Calculated properties

Formula	Symmetry	Functional	Remark	Result
HfTaNbN3	P3m1	TPSS	-	volume of the conventional unit cell (Z = 1) 66.79 Å³
cubic Ba2GaSbO6	No. 225	DFT (r2SCAN)	-	volume of the conventional unit cell 523.6 Å³; number of atoms in the cell 40
rhombohedral Cs3Li3Sb2	No. 166	DFT (LDA)	-	volume of the conventional unit cell (hexagonal axes) 862.5 Å³; number of formula units Z 3
PbZnSSe	R3m	DFT (PBEsol)	-	volume of the conventional unit cell (hexagonal axes) 332.1 Å³; number of atoms in the cell 12
rhombohedral Ba3LaO4	No. 166	DFT (r2SCAN)	-	volume of the conventional unit cell (hexagonal axes) 486.7 Å³; number of atoms in the cell 24
Bi2IrTe5	P21/m	r2SCAN+rVV10	-	volume of the conventional unit cell (Z = 2) 524.3 Å³; volume per atom 32.77 Å³
RuPb2TaO6	Fm-3m	DFT (PBE)	-	volume of the conventional unit cell (40 atoms) 525.1 Å³; volume per atom 13.13 Å³
Mg4HfN4	P-43m	DFT (PBE)	-	volume of the conventional unit cell (9 atoms) 119.8 Å³
monoclinic Rb3Gd2O5	No. 6	DFT (r2SCAN)	-	volume of the conventional unit cell 367.2 Å³; number of formula units Z 2
triclinic Ag15Cd8ZnGe7BSe32	No. 1	DFT (PBEsol)	-	volume of the conventional unit cell (64 atoms) 1614 Å³; volume per atom 25.22 Å³
triclinic Cd4Sn4PNAs6	No. 1	SevenNet-0+D3(BJ) (machine-learned potential)	-	volume of the conventional unit cell (Z = 1) 415.9 Å³; volume per atom 25.99 Å³
PdCu3	P63/mmc	mBEEF	-	volume of the conventional unit cell (Z = 2) 98.13 Å³
orthorhombic BaCaTi2O6	No. 25	rigid-ion Morse (force field)	doubtful	volume of the conventional unit cell (10 atoms) 121.2 Å³
monoclinic C4H9PO4S	No. 7	r2SCAN+D4	-	volume of the conventional unit cell 407.9 Å³; number of formula units Z 2; volume per atom 10.73 Å³
trigonal Ru6Ir	No. 164	GFN1-xTB (tight binding)	-	volume of the conventional unit cell (Z = 2) 199.2 Å³; volume per atom 14.23 Å³
NbWO5	Amm2	PET-MAD-S 1.6 (machine-learned potential)	-	volume of the conventional unit cell (Z = 2) 188.5 Å³